Calculations on InAlN2 (Pmc21) with r²SCAN yield a phonon entropy at 50 K of 3.6 J/(mol K), a phonon entropy at 100 K of 14.8 J/(mol K), a phonon entropy at 200 K of 40.0 J/(mol K), a phonon entropy at 298 K of 64.0 J/(mol K), a phonon entropy at 600 K of 120.4 J/(mol K) and a phonon entropy at 1000 K of 168.4 J/(mol K).